Computed values

At the r²SCAN+rVV10 level, Ca2S (space group R-3m) shows a plasma frequency of 1.98 eV, a rms Fermi velocity of 3.52 ×10⁵ m/s, a resistivity times mean free path of 47.4 ×10⁻¹⁶ Ω m², a lowest plasma frequency of 1.07 eV, a highest plasma frequency of 2.30 eV and a resistivity times mean free path along best axis of 35.0 ×10⁻¹⁶ Ω m².
According to r2SCAN, Ca2OClF (space group C2/m) has a hole mass (along b) of 5.7 m_e and a hole mass (at 6° from a) of 22 m_e.